Simulation summary

According to GGA-PBE, thallium gallium fluoride (Tl3GaF6) (C2/c) has a unit cell volume (40 atoms) of 763.6 Å³ and a volume per atom of 19.09 Å³.
According to r²SCAN, Cu2SeSnTe3Zn (Cm) has a cell volume V (Z = 2) of 435.4 Å³.
At the r²SCAN+rVV10 level, CdO6SeTi (P312) shows a unit cell volume of 102.6 Å³, a number of formula units Z of 1 and a volume per atom of 11.40 Å³.
At the r²SCAN+rVV10 level, H3ORb3 (P2/m) shows a unit cell volume of 298.1 Å³, a number of atoms in the cell of 14 and a volume per atom of 21.29 Å³.
According to MACE-MPA-0 (machine-learned potential), Cd2O4Si (I4/mmm) has a unit cell volume (Z = 2) of 151.9 Å³ and a volume per atom of 10.85 Å³.
At the r²SCAN level, Ni2Bi3 intermetallic (C2/m) shows a unit cell volume (20 atoms) of 436.6 Å³.
At the r²SCAN level, potassium strontium magnesium sulfide (K2SrMg2S4) (C2/m) shows a unit cell volume (18 atoms) of 487.6 Å³ and a volume per atom of 27.09 Å³.
At the HSE level, La2RhIn4Pb2 (I4/mmm) shows a unit cell volume (Z = 2) of 482.1 Å³ and a volume per atom of 26.78 Å³.
At the SCAN level, titanium tantalum germanide (TiTa2Ge2) (P4/mbm) shows a volume of the conventional unit cell (Z = 2) of 160.1 Å³.
According to r²SCAN, Hf4N5 (C2/m) has a unit cell volume of 229.3 Å³ and a number of formula units Z of 2.
At the r²SCAN+rVV10 level, NdSmN2 (R-3m) shows a unit-cell volume (hexagonal axes) of 198.8 Å³, a number of atoms in the cell of 12 and a volume per atom of 16.57 Å³.
According to HSE, CGe3Si2Sn2 (Cm) has a unit-cell volume (16 atoms) of 342.5 Å³.
At the GGA-PBE level, Nb3C2 (P63/mmc) shows a volume of the unit cell (10 atoms) of 136.0 Å³.
At the r²SCAN level, PbZn8Be23Te32 (P-42m) shows a cell volume V of 1581 Å³ and a number of formula units Z of 1.
According to r²SCAN+rVV10, SnBrCl (Pnma) has a conventional cell volume (Z = 4) of 340.7 Å³ and a volume per atom of 28.39 Å³.
According to optB88-vdW, Ir3Au intermetallic (Cmmm) has a unit cell volume (Z = 2) of 123.6 Å³.